| compound | space group | method | theoretical electronic band gap [eV] | experiment |
|---|---|---|---|---|
| La3Pd3Al | Cmcm | DFT (r2SCAN) | 0.0 | - |
| LaPtTe | No. 12 | hybrid DFT (HSE06) | 0.1 | - |
| Tl2HgUS4 | No. 10 | hybrid DFT (HSE06) | 1.2 | - |
| 1T-RhTe2 | No. 164 | r²SCAN+rVV10 | 0.0 | RhTe2 (pyrite type, Pa-3): band gap 0 eV (a metal, no gap) |